DFT results

Q: What does r2SCAN give for Ag2LiPS4 [I-42m]?
A: The conduction-band effective mass is 0.40 mₑ.